PET-OMat-S+D3(BJ) (machine-learned potential) predicts that Na4Zr2Se3S3 (Cm) has a cell volume V of 545.8 Å³, a number of formula units Z of 2 and a volume per atom of 22.74 Å³. r2SCAN meta-GGA gives TaNbNiRh (No. 99) a conventional cell volume (4 atoms) of 60.60 Å³ and a volume per atom of 15.15 Å³. PET-OMat-S (machine-learned potential) gives La4Co3PdGe4N4 (No. 121) a unit-cell volume (32 atoms) of 527.8 Å³ and a volume per atom of 16.49 Å³. r2SCAN meta-GGA gives AgInSe2 (No. 84) a unit cell volume (8 atoms) of 268.7 Å³. r2SCAN meta-GGA gives LuSc7RuPd5CuAu (No. 129) a unit cell volume (Z = 2) of 577.9 Å³. r²SCAN0 gives cubic ZrN a volume of the conventional unit cell (8 atoms) of 94.96 Å³. DFT (PBEsol) gives TiSi4C5 (No. 160) a unit cell volume (hexagonal axes, 30 atoms) of 324.7 Å³ and a volume per atom of 10.82 Å³. vdW-DF3-opt1 gives CsHF (C2/m) a unit cell volume of 258.9 Å³ and a number of atoms in the cell of 12. r2SCAN meta-GGA predicts that CuTiGe (No. 139) has a cell volume of 173.4 Å³ and a number of formula units Z of 4. r2SCAN meta-GGA gives NaAuSi (No. 187) a cell volume of 116.2 Å³, a number of atoms in the cell of 6 and a volume per atom of 19.37 Å³. DFT-LDA gives Ga2TeSe (R3m) a unit cell volume (hexagonal axes) of 317.9 Å³, a number of formula units Z of 3 and a volume per atom of 26.49 Å³. BEEF-vdW predicts that ScInTiZnN (No. 47) has a unit cell volume of 85.11 Å³, a number of formula units Z of 1 and a volume per atom of 17.02 Å³. PET-OMAD-S (machine-learned potential) gives Sr4Ir4Ga2SiGe (No. 107) a unit cell volume of 542.9 Å³ and a number of formula units Z of 2. r2SCAN meta-GGA predicts that Ti2ReNi (No. 225) has a unit cell volume (16 atoms) of 227.7 Å³. LAK gives Ti2MoN3 (No. 139) a unit cell volume (Z = 2) of 120.1 Å³. DFT (PBEsol) predicts that monoclinic K2TeCl6 has a volume of the conventional unit cell of 530.9 Å³ and a number of atoms in the cell of 18.